Calculated properties

At the MACE-MPA-0 (machine-learned potential) level, Nb3TaSe8 (space group Cmmm) shows a unit cell volume of 569.9 Å³ and a number of formula units Z of 2.

According to r2SCAN+D3(BJ), C8H8Fe2N8O4S2 (space group P-1) has a unit cell volume (32 atoms) of 388.5 Å³.